Computed values

## BaNb2O6 (C2/m), calculated at 300 K
r2SCAN results
cubic forces at classical thermal displacements percent of harmonic: 15
four phonon percent of heat carrying phonons scattering: 10
tunnelling percent of conductivity: 8

## AgMg2GaTe4 (I-42m), calculated at 300 K
r²SCAN+rVV10 results
cubic forces at classical thermal displacements percent of harmonic: 22
four phonon percent of heat carrying phonons scattering: 23
tunnelling percent of conductivity: 3

## HoOF (R-3m), at 600 K
r2SCAN results
cubic forces at classical thermal displacements percent of harmonic: 21
four phonon percent of heat carrying phonons scattering: 10
tunnelling percent of conductivity: 14

## Gd(SO4)Cl (P21/c), calculated at 300 K
r2SCAN results
cubic forces at classical thermal displacements percent of harmonic: 13

## CaZn3O4 (Cm), calculated at 300 K
r2SCAN results
cubic forces at classical thermal displacements percent of harmonic: 22
four phonon percent of heat carrying phonons scattering: 8
tunnelling percent of conductivity: 2

## AgInGeSe4 (I-4), calculated at 600 K
r²SCAN+rVV10 results
cubic forces at classical thermal displacements percent of harmonic: 28
four phonon percent of heat carrying phonons scattering: 31
tunnelling percent of conductivity: 14

## sodalite-type Li4Be3(AsO4)3Cl, calculated at 300 K
r2SCAN results
cubic forces at classical thermal displacements percent of harmonic: 16
four phonon percent of heat carrying phonons scattering: 6
tunnelling percent of conductivity: 4

## SrCdB2O5 (C2/c), calculated at 600 K
r2SCAN results
cubic forces at classical thermal displacements percent of harmonic: 20
four phonon percent of heat carrying phonons scattering: 24
tunnelling percent of conductivity: 43

## Ba2GeTe2S2 (P21/m), calculated at 600 K
r²SCAN+rVV10 results
cubic forces at classical thermal displacements percent of harmonic: 28
four phonon percent of heat carrying phonons scattering: 17
tunnelling percent of conductivity: 19

## BaGdF5 (C2/c), calculated at 300 K
r2SCAN results
cubic forces at classical thermal displacements percent of harmonic: 19
four phonon percent of heat carrying phonons scattering: 17
tunnelling percent of conductivity: 18

## BiPtScO6 (P42nm), calculated at 300 K
r2SCAN results
cubic forces at classical thermal displacements percent of harmonic: 14
four phonon percent of heat carrying phonons scattering: 7
tunnelling percent of conductivity: 2

## CuTa2O6 (P-1), at 300 K
r2SCAN results
cubic forces at classical thermal displacements percent of harmonic: 14
four phonon percent of heat carrying phonons scattering: 6
tunnelling percent of conductivity: 3

## Ca3AlAs3 (Pnma), calculated at 600 K
r2SCAN results
cubic forces at classical thermal displacements percent of harmonic: 27
four phonon percent of heat carrying phonons scattering: 12
tunnelling percent of conductivity: 22

## CrVS3 (P21/m), calculated at 300 K
r2SCAN results
cubic forces at classical thermal displacements percent of harmonic: 16
four phonon percent of heat carrying phonons scattering: 3
tunnelling percent of conductivity: 1

## Ga4CO4 (Cmc21), calculated at 300 K
r2SCAN results
cubic forces at classical thermal displacements percent of harmonic: 16
four phonon percent of heat carrying phonons scattering: 6
tunnelling percent of conductivity: 1

## GaAlTeO6 (P42nm), calculated at 300 K
r2SCAN results
cubic forces at classical thermal displacements percent of harmonic: 11
four phonon percent of heat carrying phonons scattering: 2
tunnelling percent of conductivity: 1

## B2CS (I-42d), calculated at 300 K
r2SCAN results
cubic forces at classical thermal displacements percent of harmonic: 9
four phonon percent of heat carrying phonons scattering: 1
tunnelling percent of conductivity: 0.00

## Ca3Lu4O9 (R3), calculated at 300 K
r2SCAN results
cubic forces at classical thermal displacements percent of harmonic: 16
four phonon percent of heat carrying phonons scattering: 11
tunnelling percent of conductivity: 13

## Li2CoGeS4 (Pc), calculated at 300 K
r2SCAN results
cubic forces at classical thermal displacements percent of harmonic: 20
four phonon percent of heat carrying phonons scattering: 10
tunnelling percent of conductivity: 1

## MgNi2O4 (I41/amd), at 600 K
r²SCAN+U results
cubic forces at classical thermal displacements percent of harmonic: 22
four phonon percent of heat carrying phonons scattering: 5
tunnelling percent of conductivity: 7

## Sr2Zn2O2SeS (P3m1), calculated at 300 K
r2SCAN results
cubic forces at classical thermal displacements percent of harmonic: 22
four phonon percent of heat carrying phonons scattering: 10
tunnelling percent of conductivity: 2

## Gd2MoO3(SeO3)3 (P-1), calculated at 600 K
r2SCAN results
cubic forces at classical thermal displacements percent of harmonic: 20
four phonon percent of heat carrying phonons scattering: 9
tunnelling percent of conductivity: 24

## ZnMnO2 (I-42d), calculated at 300 K
r²SCAN+U results
cubic forces at classical thermal displacements percent of harmonic: 24
four phonon percent of heat carrying phonons scattering: 18
tunnelling percent of conductivity: 2

## NaVSi2O6 (C2/c), calculated at 300 K
r²SCAN+U results
cubic forces at classical thermal displacements percent of harmonic: 14
four phonon percent of heat carrying phonons scattering: 9
tunnelling percent of conductivity: 7